DFT results

| Crystal | Symmetry | Theory | Remark | Net magnetic moment [μB per formula unit] |
|---|---|---|---|---|
| C8H11Cl3CuN4O3 | P-1 | r²SCAN+rVV10 | - | 1.00 |
| La8Ni2C | C2/m | DFT-r2SCAN | - | 1.04 |
| NaCl | I4/mcm | DFT-r2SCAN | - | 0.00 |
| Ba2Zn(BO3)2 | R-3m | DFT-r2SCAN | - | 0.00 |
| UNi4Sn | F-43m | DFT-r2SCAN | - | 0.00 |
| RbVWCl6 | Cm | r²SCAN+U+rVV10 | - | 6.00 |
| CaCeUO6 | P3m1 | r²SCAN+U | - | 0.00 |
| NiAs-type NiTe | - | DFT-r2SCAN | the magnetic order is undecided | 0.00 |